Calculations on SrMn2P2 in I4/mmm (at 300 K) with DFT-r2SCAN yield a median group velocity vg of the heat carriers in the direction of maximum thermal conductivity of 1.9 km/s and a τ_median of heat carriers along the axis of largest κ of 6.0 ps.

With r2SCAN+U, we obtain for KNiAsO4 in R-3 (absolute temperature 300 K) a median group velocity vg of the heat carriers in the direction of maximum thermal conductivity of 2.5 km/s and a τ_median of heat carriers along the axis of largest κ of 16 ps.

With r2SCAN+rVV10, we obtain for MgSb2Te4 in R-3m (at 300 K) a median heat-carrier speed in the least thermally conductive direction of 0.83 km/s and a median heat-carrier lifetime in the least thermally conductive direction of 32 ps.

Calculations on AgCu(SeO4)2 in P-1 (absolute temperature 300 K) with DFT-r2SCAN yield a median heat-carrier speed in the least thermally conductive direction of 1.2 km/s and a median heat-carrier lifetime in the least thermally conductive direction of 5.1 ps.

With r2SCAN+rVV10, we obtain for BaIn2Se4 in I422 (absolute temperature 300 K) a median heat-carrier speed in the least thermally conductive direction of 1.0 km/s and a median heat-carrier lifetime in the least thermally conductive direction of 17 ps.

Calculations on AgCoRhF6 in P312 (absolute temperature 300 K) with r2SCAN+U yield a median group velocity vg of the heat carriers in the direction of maximum thermal conductivity of 1.4 km/s and a τ_median of heat carriers along the axis of largest κ of 4.4 ps.

Calculations on Sr2BiGaSe5 in Cmc21 (at 300 K) with r2SCAN+rVV10 yield a median group velocity vg of the heat carriers in the direction of maximum thermal conductivity of 1.2 km/s and a τ_median of heat carriers along the axis of largest κ of 7.2 ps.

With r2SCAN+U, we obtain for RbVO(PO4) in P2_12_12_1 (absolute temperature 600 K) a median velocity of the phonons responsible for heat conduction of 2.1 km/s.

Calculations on CsBiNb2O7 in Pmc2_1 (absolute temperature 300 K) with DFT-r2SCAN yield a median heat-carrier speed in the least thermally conductive direction of 1.8 km/s and a median heat-carrier lifetime in the least thermally conductive direction of 19 ps.

Calculations on LuCuO3 in Pnma (absolute temperature 300 K) with DFT-r2SCAN yield a median group velocity vg of the heat carriers in the direction of maximum thermal conductivity of 2.3 km/s and a τ_median of heat carriers along the axis of largest κ of 9.7 ps.

With r2SCAN+rVV10, we obtain for Pt2SnSe6 in C2/m (absolute temperature 300 K) a median group velocity vg of the heat carriers in the direction of maximum thermal conductivity of 2.1 km/s and a τ_median of heat carriers along the axis of largest κ of 32 ps.

Calculations on BaNiTeO6 in P312 (absolute temperature 600 K) with r2SCAN+U yield a median group velocity vg of the heat carriers in the direction of maximum thermal conductivity of 2.0 km/s and a τ_median of heat carriers along the axis of largest κ of 4.4 ps.

With r2SCAN+rVV10, we obtain for TiP2Se6 in R3 (absolute temperature 600 K) a median group velocity vg of the heat carriers in the direction of maximum thermal conductivity of 1.7 km/s and a τ_median of heat carriers along the axis of largest κ of 10 ps.

With DFT-r2SCAN, we obtain for KAlF4 in P2_1/m (absolute temperature 300 K) a median heat-carrier speed in the least thermally conductive direction of 2.2 km/s and a median heat-carrier lifetime in the least thermally conductive direction of 4.2 ps.

With DFT-r2SCAN, we obtain for SrRuOsO6 in P312 (absolute temperature 300 K) a median heat-carrier speed in the least thermally conductive direction of 1.5 km/s and a median heat-carrier lifetime in the least thermally conductive direction of 13 ps.

With r2SCAN+rVV10, we obtain for Ni2PtS6 in C2/m (at 300 K) a median heat-carrier speed in the least thermally conductive direction of 1.4 km/s and a median heat-carrier lifetime in the least thermally conductive direction of 91 ps.